Task: estimate the r2SCAN+rVV10 with independent particles and HSE06's gap, at long wavelengths result for tetragonal K₂HgSnTe₄ (#121).
Answer: Δn(ω→0) in the IPA 0.414 and static refractive index in the independent-particle approximation 2.88

Q: What does r2SCAN+rVV10 with independent particles and HSE06's gap, at long wavelengths give for Cu2ZrBr6 (P-3)?
A: The Δn(ω→0) in the IPA is 0.216 and the static refractive index in the independent-particle approximation is 2.21.

Task: estimate the r2SCAN+rVV10 with independent particles and HSE06's gap, at long wavelengths result for tetragonal InSbO₄ (#109).
Answer: Δn(ω→0) in the IPA 0.078 and static refractive index in the independent-particle approximation 1.97